Simulation summary

Task: estimate the r2SCAN result for BePt2Li [P-6m2, hexagonal].
Answer: crystal density 12.94 g cm⁻³, cohesion energy 4.77 eV atom⁻¹ and density of states at the Fermi energy 0.358 per eV per atom

Task: estimate the PBEsol result for AlGaLi [Cmmm, orthorhombic] (wavelength: 250, thickness: 10).
Answer: lowest plasma energy ħω_p over all polarisations 7.44 eV, second-largest principal plasma energy ħω_p as a fraction of the largest 0.97, optical reflectance for 250 nm light 79 %, −ε′/ε″ (250 nm) 2.57, CIELAB lightness 90 and a* (+ red, − green) -1

Task: estimate the HSE06 result for GaRhCl6 [Fdd2].
Answer: calculated energy gap 3.56 eV

Q: What does r2SCAN+U give for CoMg3O4 [Pm-3m, cubic]?
A: The net magnetic moment μ is 0.00 μB per atom.